DFT results

monoclinic ZrO2 [P21/c], Ru on Zr's site by HSE06 (remark: further charges may be stable) → (1-/0) thermodynamic transition level above the valence band edge 2.27 eV, (1-/0) thermodynamic transition level below the conduction band edge 2.98 eV, (2-/1-) thermodynamic transition level above the valence band edge 3.91 eV, (2-/1-) thermodynamic transition level below the conduction band edge 1.35 eV, (4-/2-) thermodynamic transition level above the valence band edge 4.99 eV, (4-/2-) thermodynamic transition level below the conduction band edge 0.27 eV
Cu3PS4 [I-42m] by r2SCAN → rigidity modulus 37.5 GPa, E 98.5 GPa, ν 0.31, density ρ 4.23 g/cm³, bulk modulus of elasticity 88.6 GPa, universal anisotropic index 0.75
Zr3Pt4Sb4 [I-42m] by HSE06+SOC → thermopower S (undoped, T = 900 K) 1 μV K⁻¹
magnesium diselenite [No. 60], O-site Cl, Wyckoff position 4c at (0, 0.43, 0.25), growth conditions giving the defect its lowest formation energy by r2SCAN with HSE06 band edges (remark: further charges may be stable) → defect formation energy ΔH<sub>D</sub>,q (q = +1, E<sub>F</sub> = E<sub>V</sub>) 0.27 eV, defect formation energy ΔH<sub>D</sub>,q (q = 0, E<sub>F</sub> = E<sub>V</sub>) 2.74 eV, defect formation energy ΔH<sub>D</sub>,q (q = -1, E<sub>F</sub> = E<sub>V</sub>) 5.30 eV
Mg<sub>4</sub>Au<sub>2</sub>Ga<sub>3</sub> [No. 2] by r2SCAN → ΔE<sub>f</sub> -0.29 eV/atom
Hf2ZnB2 [#65] by r2SCAN → V<sub>zz</sub>(Hf) -8.20 ×10²¹ V/m², electric field gradient asymmetry η at the hafnium nucleus 0.37, Hf quadrupolar coupling constant C<sub>Q</sub> (absolute value) 668 MHz, highest nuclear quadrupole resonance frequency of hafnium 141 MHz, V<sub>zz</sub>(Zn) 1.86 ×10²¹ V/m², electric field gradient asymmetry η at the zinc nucleus 0.24
Mg<sub>3</sub>La on Si(111) by r2SCAN → areal energy density of the interface 0.18 J/m2
LaCrAl<sub>5</sub> [No. 123] by r2SCAN → bare intraband plasma frequency ħω_p 3.24 eV, smallest principal Drude plasma energy ħω_p 1.83 eV, energy of the lowest-lying plasmon 14.40 eV, plasmonic quality factor −ε<sub>1</sub>/ε<sub>2</sub> at 633 nm 0.15, fraction of incident sunlight absorbed by an opaque specimen 38 %, daylight transmission at 10 nm thickness 17 %
RbTl<sub>2</sub>NpBr<sub>6</sub> [No. 14] by r2SCAN+U → calculated smallest direct gap 2.81 eV, calculated E<sub>g</sub>^SOC 2.46 eV
Y<sub>3</sub>Zn<sub>2</sub>Al [No. 123] by r2SCAN+SOC → volume per atom 22.9 Å³/atom
BaNb<sub>3</sub>O<sub>7</sub>N [No. 8] by r2SCAN → ΔE<sub>f</sub> -2.74 eV/atom
Cu<sub>2</sub>Au<sub>3</sub>Zn<sub>4</sub> [No. 12] by r2SCAN → compression modulus 135 GPa
RuBeSi [No. 107] by r2SCAN → density ρ 6.88 g/cm³, energy relative to the most stable decomposition products 55 meV/atom, atomisation energy per atom 5.51 eV/atom, density of states at the Fermi level 0.01 per eV per atom
Ni<sub>3</sub>SnSb<sub>5</sub> [No. 10] by r2SCAN → density of states at the Fermi level with spin-orbit coupling 0.36 per eV per atom
B<sub>2</sub>PAs [No. 26] by TASK → calculated VBM–CBM gap 1.12 eV
MnTa<sub>3</sub>(PO<sub>4</sub>)<sub>6</sub> [No. 1] by r2SCAN+U → unsigned on-site spin magnetic moment (Mn, w/ SOC) 3.34 μ_B, net spin magnetic moment including spin–orbit interaction 4.00 μB per formula unit
L21 Co<sub>2</sub>TiGe by r2SCAN+SOC → local orbital moment on Co for spin quantisation along the a axis 0.028 μ_B, local orbital moment on Ti for spin quantisation along the a axis -0.010 μ_B
CaV<sub>2</sub>O(PO<sub>4</sub>)<sub>2</sub> [No. 62] by r2SCAN+U → frequency of the highest phonon mode 1254 1/cm, highest LO phonon frequency at Γ 1254 1/cm, first moment of the normalized phonon density of states 475 1/cm, first-moment Debye temperature 912 K, largest phonon band gap 266 1/cm, zero-point vibrational energy (ZPVE) 88.4 meV/atom
Au3InSb2 [I4/mmm] by SG4 → calculated VBM–CBM gap 0.00 eV
Zr2Ru5ZnSi2 [P4/mbm] by r2SCAN → lightness (L*) 77, CIELAB red-green coordinate a* 1, colour coordinate b* 0.00, C*<sub>ab</sub> 1
TiTaCr [Imma] by r2SCAN → Ta quadrupolar coupling constant C<sub>Q</sub> (absolute value) 971 MHz, highest nuclear quadrupole resonance frequency of tantalum 203 MHz, V<sub>zz</sub>(Cr) 1.00 ×10²¹ V/m², electric field gradient asymmetry η at the chromium nucleus 0.99, Cr quadrupolar coupling constant C<sub>Q</sub> (absolute value) 3.64 MHz, highest nuclear quadrupole resonance frequency of chromium 2.09 MHz
alpha-manganese(III) oxide [No. 61] by r2SCAN+D4 (remark: in its own antiferromagnetic order) → magnetic moment per atom 0.00 Bohr magnetons per atom
TlAcCl [R-3m] by r2SCAN+rVV10 shifted to the HSE06 gap → long-wavelength index of refraction 3.72, electronic dielectric constant 13.9, refractive index at 589 nm 4.64, birefringence Δn at long wavelengths 0.539, birefringence (λ = 589 nm) 0.047, E<sub>onset</sub> (direct absorption, α = 1/μm) 1.19 eV
monoclinic HfO2 [P21/c], Si on Hf's site next to Si on Hf's site by PBE0 (remark: some electrons of Si_Hf–Si_Hf(-4) may be the host's own; Si_Hf–Si_Hf(-4) may not be converged) → (4-/2-) thermodynamic transition level above the valence band edge 5.82 eV